Computed values

* Nb5In2Sn (No. 139): PBEsol unit cell volume 296.9 Å³, number of formula units Z 2
* FrLuS2 (No. 194): PET-MAD-S 1.6 (machine-learned potential) unit cell volume 229.4 Å³, number of formula units Z 2
* Pt8Cu (No. 139): HISS unit-cell volume (Z = 2) 264.0 Å³
* potassium hexachloroniobate(IV) (No. 128): r2SCAN+rVV10 cell volume V (Z = 2) 473.6 Å³
* Ti3VC2P2 (No. 156): PBEsol cell volume V (Z = 1) 94.61 Å³, volume per atom 11.83 Å³
* strontium magnesium fluoride (No. 36): r2SCAN+rVV10 volume of the unit cell 312.7 Å³, number of atoms in the cell 24
* SrYAgSe3 (No. 12): r2SCAN volume of the conventional unit cell (Z = 4) 629.6 Å³
* ZrIrAl (No. 62): HSE06 volume of the unit cell 206.6 Å³, number of formula units Z 4, volume per atom 17.22 Å³